First-principles data

Task: estimate the DFT-PBEsol result for the (311) surface of TaW [Fd-3m] (7.7 Å film).
Answer: WF 4.11 eV

Q: What does DFT (r2SCAN) give for ZnPdDy(11-21) [P-62m, no. 189] (outermost layer PdZn, subsurface Dy)?
A: The WF is 3.77 eV.

Q: What does DFT (r2SCAN) give for U<sub>2</sub>MnN<sub>3</sub>(011) [Immm, no. 71] (outermost layer Mn, subsurface N)?
A: The WF is 3.93 eV.

Task: estimate the DFT (r2SCAN) result for PdNb<sub>9</sub>As<sub>7</sub>(11-20) [P-6, no. 174] (outermost layer Nb, subsurface 2 As (out of 3 As), Nb, 2 Nb and As).
Answer: WF 4.32 eV

Q: What does DFT (r2SCAN) give for Ga<sub>2</sub>Zr<sub>5</sub>C<sub>3</sub>(01-12) [R-3m, no. 166]?
A: The WF is 3.36 eV.

Q: What does DFT (r2SCAN) give for RhNiAs(100) [P4/nmm, no. 129] (outermost layer RhNiAs, subsurface RhNiAs)?
A: The WF is 4.88 eV.

Task: estimate the DFT (r2SCAN) result for Ta<sub>3</sub>NaN<sub>5</sub>(100) [Cmcm, no. 63].
Answer: WF 2.59 eV

Q: What does DFT (r2SCAN) give for NbSnS<sub>2</sub>(10-11) [P6<sub>3</sub>/mmc, no. 194] (outermost layer half a plane of S, subsurface S and Nb)?
A: The WF is 4.44 eV.

Task: estimate the DFT (r2SCAN) result for the (100) surface of V3Al [Pm-3n] (ending in V over V2Al).
Answer: WF 3.71 eV

Task: estimate the DFT (r2SCAN) result for the (30-1) surface of Hf2S3 [Cc] (ending in Hf2S3 over Hf2S3).
Answer: WF 4.39 eV

Q: What does r2SCAN+rVV10 give for BeCu<sub>2</sub>GeTe<sub>4</sub>(102) [I-42m, no. 121]?
A: The WF is 5.26 eV.

Q: What does DFT (r2SCAN) give for Rh<sub>3</sub>HfB(110) [Pm-3m, no. 221] (outermost layer half a plane of Rh, subsurface HfRhB)?
A: The WF is 4.02 eV.

Task: estimate the DFT (r2SCAN) result for Heusler GaTiCo<sub>2</sub>(110) (outermost layer GaTiCo2, subsurface GaTiCo2).
Answer: WF 4.47 eV

Q: What does r2SCAN+rVV10 give for ZnCo<sub>2</sub>Si(110) [P4/mmm, no. 123] (film thickness 7.6 Å)?
A: The WF is 4.92 eV.

Task: estimate the DFT (LDA) result for a sheet of W2SeTe3 (remark: doubtful).
Answer: WF 4.68 eV

Task: estimate the DFT (r2SCAN) result for the (10-12) surface of Zr5Si3N [P63/mcm].
Answer: WF 3.12 eV

Task: estimate the HSEsol+SOC result for Pt<sub>2</sub>Mo(100) [Immm, no. 71] (film thickness 6.9 Å).
Answer: WF 5.01 eV

Q: What does DFT (r2SCAN) give for Ni<sub>4</sub>Nb(121) [Imma, no. 74] (spin-paired calculation)?
A: The WF is 4.77 eV.

Q: What does DFT (r2SCAN) give for V<sub>3</sub>AsTe<sub>3</sub>(11-20) [P6<sub>3</sub>/m, no. 176] (outermost layer half a plane of As, subsurface V)?
A: The WF is 4.80 eV.

Q: What does DFT (r2SCAN) give for Al<sub>12</sub>Mg<sub>16</sub>Th(110) [I-43m, no. 217]?
A: The WF is 3.76 eV.

Task: estimate the r2SCAN+rVV10 result for inverse perovskite SnSr<sub>3</sub>O(100) (outermost layer half a plane of Sr<sub>2</sub>O, subsurface SrSn).
Answer: WF 1.93 eV

Task: estimate the DFT (r2SCAN) result for FeSi-type AlPt(110) (outermost layer Al, subsurface AlPt).
Answer: WF 4.65 eV

Q: What does DFT (r2SCAN) give for the (001) surface of LaMg11Ag [C2/m] (ending in 2 Mg over 2 Mg and MgAg)?
A: The WF is 3.52 eV.

Task: estimate the DFT (r2SCAN) result for Al<sub>4</sub>ScY<sub>3</sub>(101) [P4/mmm, no. 123] (outermost layer Y, subsurface Al and Sc).
Answer: WF 3.40 eV

Q: What does DFT (LDA) give for RuMn<sub>5</sub>Nb<sub>6</sub>(001) [Immm, no. 71] (film thickness 19.4 Å)?
A: The WF is 4.61 eV.

Task: estimate the hybrid DFT (HSE06) result for Pd<sub>2</sub>Te<sub>3</sub>(10-11) [R-3c, no. 167] (film thickness 5.8 Å).
Answer: WF 4.96 eV

Task: estimate the DFT (r2SCAN) result for Al<sub>3</sub>CuSr(100) [I4mm, no. 107].
Answer: WF 3.75 eV

Q: What does DFT (r2SCAN) give for PtScGe(210) [Pnma, no. 62]?
A: The WF is 3.91 eV.

Task: estimate the DFT (r2SCAN) result for Nb<sub>10</sub>Si<sub>7</sub>(10-11) [P-31m, no. 162] (outermost layer Nb, subsurface Si).
Answer: WF 3.85 eV

Q: What does DFT (r2SCAN) give for RhBi<sub>2</sub>CaO<sub>6</sub>(001) [P2<sub>1</sub>/c, no. 14] (outermost layer BiO, subsurface BiO)?
A: The WF is 4.27 eV.

Task: estimate the hybrid DFT (HSE06) result for Sc<sub>3</sub>SeS<sub>2</sub>(100) [Immm, no. 71] (film thickness 5.5 Å).
Answer: WF 2.72 eV

Q: What does DFT-PBEsol give for the (100) surface of Hf5CN4 [C2/m] (4.6 Å film)?
A: The WF is 4.22 eV.